Y2Si2O7 (P21/m), +2% biaxial strain in the (001) plane
functional: r2SCANh
theoretical electronic band gap: 6.75 eV

TaZrWMo (P4mm)
functional: PET-OMat-S (machine-learned potential)
E$_f$: 0.00 eV/atom